C13H17NO3S3 (P-1)
functional: r2SCAN+rVV10
unit cell volume (Z = 2): 700.0 Å³
volume per atom: 9.460 Å³

cubic Rb2SnI6
functional: PBE
unit cell volume (Z = 4): 1676 Å³

Pb3ZrRu2O9 (Cmmm)
functional: SevenNet-0 (machine-learned potential)
unit cell volume (Z = 2): 407.1 Å³

LaBi2Sb2 (Cmcm)
functional: LDA
unit cell volume: 583.6 Å³
number of formula units Z: 4